Calculated properties

According to DFT-LDA, Mo2W3Ta [Cm] has a cell volume V of 186.9 Å³ and a number of formula units Z of 2.

At the DFT (PBEsol) level, V2TaNbSi4 [Pmmm] shows a cell volume V (8 atoms) of 112.7 Å³.

According to optB88-vdW, Ir3V [Pm-3m] has a cell volume V (4 atoms) of 56.40 Å³ and a volume per atom of 14.10 Å³.

At the r2SCAN meta-GGA level, Sn3Al2Ti8N4 [Pm] shows a cell volume V (Z = 2) of 484.8 Å³.

According to PET-OMat-S (machine-learned potential), CoFeCrSi [F-43m] has a cell volume V (16 atoms) of 180.2 Å³ and a volume per atom of 11.27 Å³.

At the rev-vdW-DF2 level, ReSnSe4 [P2/m] shows a cell volume V (Z = 1) of 139.2 Å³ and a volume per atom of 23.21 Å³.

According to r2SCAN meta-GGA, Ga2InMg8 [C2/m] has a cell volume V of 465.3 Å³ and a number of atoms in the cell of 22.

According to r2SCAN+U, UGdK2O6 [Fm-3m] has a cell volume V of 643.2 Å³ and a number of atoms in the cell of 40.